First-principles data

When TaNb5N6 (space group P-6m2) is calculated with MACE-MPA-0 (machine-learned potential), the cell volume (Z = 1) is 130.3 Å³.
When CsSc3Te5 (space group C2/m) is calculated with r2SCAN meta-GGA, the unit cell volume is 1213 Å³ and the number of atoms in the cell is 36.